cubic lead phosphide Pb3P4 (space group P-43m) by DFT-LDA (remark: doubtful: this method may have relaxed the cell to another structure than the given one) -> unit cell volume 169.1 Å³, number of formula units Z 1
tetragonal silver copper titanium sulfide Ag2Cu2TiS4 (space group I-42m) by PBE0 -> unit-cell volume 365.4 Å³, number of atoms in the cell 18
tetragonal strontium platinum boride Sr2Pt5B2 (space group P4/mmm) by DFT-LDA -> volume of the unit cell 152.9 Å³, number of formula units Z 1, volume per atom 16.99 Å³
monoclinic manganese vanadium oxide MnV5O12 (space group C2) by r2SCANh -> cell volume V 346.7 Å³, number of atoms in the cell 36, volume per atom 9.630 Å³
tetragonal KNb4O5F (space group P4/mmm) by DFT (r2SCAN) -> unit cell volume 145.0 Å³, number of formula units Z 1, volume per atom 13.18 Å³
zinc-blende CuCl (space group F-43m) by rVV10 -> cell volume V 160.3 Å³, number of atoms in the cell 8
tetragonal TlInSe2 (space group I4/mcm) by DFT-LDA -> unit-cell volume 419.0 Å³, number of formula units Z 4
tetragonal WSi2 by DFT (r2SCAN) -> unit cell volume (Z = 2) 80.52 Å³, volume per atom 13.42 Å³
rhombohedral TiNb3CN3 (space group R3m) by DFT (PBEsol) -> unit-cell volume (hexagonal axes, Z = 3) 248.8 Å³, volume per atom 10.37 Å³
triclinic bismuth copper vanadium oxide Bi4Cu3V2O14 (space group P-1) by DFT (r2SCAN) -> unit cell volume (Z = 1) 308.7 Å³
hexagonal cobalt aluminum germanide CoAl6Ge2 (space group P-62m) by DFT (r2SCAN) -> unit-cell volume 141.8 Å³, number of atoms in the cell 9
trigonal manganese molybdenum oxide MnMo2O7 (space group P312) by r2SCAN+U -> volume of the unit cell (Z = 1) 189.1 Å³
trigonal copper indium aluminum oxide Cu2InAlO4 (space group P-3m1) by PBEsol+U -> cell volume V 95.82 Å³, number of formula units Z 1
orthorhombic intermetallic AuAl (space group Pnma) by DFT (PBEsol) -> conventional cell volume (Z = 4) 137.2 Å³
monoclinic Al4SiS4 (space group Cc) by DFT (r2SCAN) -> unit cell volume 756.3 Å³, number of atoms in the cell 36
cubic mercury scandium aluminum fluoride Hg2ScAlF6 (space group Fm-3m) by DFT (r2SCAN) -> cell volume V 537.6 Å³, number of atoms in the cell 40